At the r2SCAN+U level, Co1 O7 P2 Zn1 in C2 shows a DOS effective mass md* of the conduction band of 36 m₀, a CB effective density of states at 300 K of 5.4e+21 per cm³, a gap to the next-higher conduction band in the same spin channel of 0.53 eV, a hole eff. mass of 11 m₀, a density of states effective mass of holes of 11 m₀ and a hole effective density of states (Nv) at 300 K of 9.2e+20 per cm³. At the r2SCAN level, Tm2H4Se in R-3m shows a DOS effective mass md* of the conduction band of 1.9 m₀, a CB effective density of states at 300 K of 6.5e+19 per cm³, an energy separation to the next conduction band of 1.18 eV, a hole eff. mass of 0.15 m₀, a density of states effective mass of holes of 0.23 m₀ and a hole effective density of states (Nv) at 300 K of 2.8e+18 per cm³. At the r2SCAN+rVV10 level, Ag3 Cl6 Na2 Tl1 in C2/m shows a DOS effective mass md* of the conduction band of 2.0 m₀, a CB effective density of states at 300 K of 7e+19 per cm³, an energy separation to the next conduction band of 0.49 eV, a hole eff. mass of 0.67 m₀, a density of states effective mass of holes of 1.6 m₀ and a hole effective density of states (Nv) at 300 K of 5.3e+19 per cm³. At the r2SCAN+rVV10 level, Pu2O2BrCl in P4mm shows a DOS effective mass md* of the conduction band of 4.0 m₀, a CB effective density of states at 300 K of 2e+20 per cm³, a gap to the next-higher conduction band in the same spin channel of 0.19 eV, a hole eff. mass of 30 m₀, a density of states effective mass of holes of 19 m₀ and a hole effective density of states (Nv) at 300 K of 2.1e+21 per cm³. At the r2SCAN+U level, Ac1 Cr1 O8 P2 in P-3 shows a DOS effective mass md* of the conduction band of 13 m₀, a CB effective density of states at 300 K of 1.2e+21 per cm³, a gap to the next-higher conduction band in the same spin channel of 0.00 eV, an E_CBM(opposite spin) − E_CBM of 0.69 eV, a hole eff. mass of 4.8 m₀ and a density of states effective mass of holes of 7.3 m₀. At the r2SCAN level, MgIrF6 in P312 shows a DOS effective mass md* of the conduction band of 39 m₀, a CB effective density of states at 300 K of 6.2e+21 per cm³, a gap to the next-higher conduction band in the same spin channel of 2.55 eV, a hole eff. mass of 27 m₀, a density of states effective mass of holes of 33 m₀ and a hole effective density of states (Nv) at 300 K of 4.7e+21 per cm³. According to r2SCAN, La1 Nd3 O6 in R-3 has a DOS effective mass md* of the conduction band of 0.49 m₀, a CB effective density of states at 300 K of 8.7e+18 per cm³, an energy separation to the next conduction band of 0.42 eV, a hole eff. mass of 5.9 m₀, a density of states effective mass of holes of 9.0 m₀ and a hole effective density of states (Nv) at 300 K of 6.8e+20 per cm³. According to r2SCAN, As2 Ga1 Li3 in Ibam has a DOS effective mass md* of the conduction band of 0.34 m₀, a CB effective density of states at 300 K of 5e+18 per cm³, an energy separation to the next conduction band of 1.44 eV, a hole eff. mass of 0.48 m₀, a density of states effective mass of holes of 1.5 m₀ and a hole effective density of states (Nv) at 300 K of 4.5e+19 per cm³. At the r2SCAN level, In1 O4 V1 in Pnc2 shows a DOS effective mass md* of the conduction band of 5.1 m₀, a CB effective density of states at 300 K of 2.9e+20 per cm³, an energy separation to the next conduction band of 0.00 eV, a hole eff. mass of 3.9 m₀, a density of states effective mass of holes of 7.1 m₀ and a hole effective density of states (Nv) at 300 K of 4.7e+20 per cm³. According to r2SCAN, Ag1 O3 Ta1 in R-3 has a DOS effective mass md* of the conduction band of 1.1 m₀, a CB effective density of states at 300 K of 2.7e+19 per cm³, an energy separation to the next conduction band of 1.31 eV, a hole eff. mass of 2.7 m₀, a density of states effective mass of holes of 9.9 m₀ and a hole effective density of states (Nv) at 300 K of 7.8e+20 per cm³. At the r2SCAN level, Ca6 S5 Se1 in C2/m shows a DOS effective mass md* of the conduction band of 1.1 m₀, a CB effective density of states at 300 K of 2.8e+19 per cm³, an energy separation to the next conduction band of 0.69 eV, a hole eff. mass of 0.88 m₀, a density of states effective mass of holes of 1.5 m₀ and a hole effective density of states (Nv) at 300 K of 4.6e+19 per cm³. According to r2SCAN+rVV10, Sb2CNH3F14 in P21/m has a DOS effective mass md* of the conduction band of 1.1 m₀, a CB effective density of states at 300 K of 2.8e+19 per cm³, an energy separation to the next conduction band of 0.57 eV, a hole eff. mass of 37 m₀, a density of states effective mass of holes of 18 m₀ and a hole effective density of states (Nv) at 300 K of 1.9e+21 per cm³.